Calculated properties

When S on Se's site in InSiSe3 (space group C2/m) (site 4i at 0.31 0 0.39, in the growth that favours it most) is calculated with r2SCAN+rVV10 with HSE06 band edges, the formation energy with Fermi level in mid gap is 0.08 eV.
We ran optB86b-vdW on Sc$_{2}$Sn$_{3}$ (space group Immm) and found that its density of states within about 0.2 eV of the Fermi level is 0.610 states/eV per atom.
When Cmcm AgCuS(100) on Pmn21 AgCd2GaS4(010) is calculated with r2SCAN+rVV10, the work of separation is 0.687 J/m², the shortest distance across is 2.23 Å and the interface dipole is -0.306 eV.
We ran HSE06 + spin-orbit coupling on holes in NaReO4 (space group I41/a) and found that its Seebeck coefficient at 600 K (doping 1e+18 per cm³) is 831 μV/K, its Seebeck coefficient at 600 K (doping 1e+19 per cm³) is 633 μV/K, its Seebeck coefficient at 600 K (doping 1e+20 per cm³) is 436 μV/K and its Seebeck coefficient at 600 K (doping 1e+21 per cm³) is 249 μV/K.